DFT results

MgAl2Te3Se [P1], temperature: 600 K; r²SCAN+rVV10; median free path of the heat carriers: 42 nm; thermal-conductivity-weighted median phonon group velocity: 2.0 km s⁻¹; median phonon scattering time for heat-carrying modes: 20 ps
AgRuF7 [P2_1/c]; r²SCAN+rVV10; net magnetization: 0.0 μB per atom
Pd4Ag5 [I4/mmm], Mg replacing Ag (next to 6 Ag and 6 Pd), 1-in-15 replacement; LDA (remark: doubtful); electronic DOS in a window of about ±0.4 eV centered on the Fermi energy: 0.534 states/eV per atom
LaMgPd2P2 [P-3m1]; r2SCAN; elastic stiffness C11: 208 GPa; elastic stiffness C12: 111 GPa; elastic stiffness C13: 65.4 GPa; elastic stiffness C33: 85.1 GPa; elastic stiffness C44: 29.4 GPa; elastic stiffness C14: 26.1 GPa
Ba2Ca3Sb4 [P21/c]; HSE06; computed minimum direct band gap: 1.02 eV; computed energy gap including spin-orbit interaction: 0.89 eV; computed smallest direct gap including spin–orbit coupling (SOC): 0.90 eV
Sc2Se3 [Fddd], Zr replacing Sc, Wyckoff position 16g (0.12, 0.12, 0.04); HSE06 (remark: further charges may be stable); (+/0) thermodynamic transition level above the valence band edge: 1.44 eV; (+/0) thermodynamic transition level below the conduction band edge: 0.02 eV
CoMn2Fe3(PO4)6 [P1]; r²SCAN+U; energy separation between the spin-up and spin-down valence band maxima: 0.01 eV; energy of the other spin channel's band edge above the conduction band minimum: 0.04 eV
Na2HfCl6 [R-3], temperature: 300 K; r²SCAN+rVV10; frequency at 50% cumulative lattice thermal conductivity for 100 nm grains: 37 cm-1; frequency at 90% cumulative lattice thermal conductivity for 100 nm grains: 155 cm-1